Li$_2$AuIn in F-43m; r2SCAN; net moment per formula unit 0.00 μB
CsMn$_4$AsS$_3$ in Cmcm; HSE06; net moment per formula unit 0.00 μB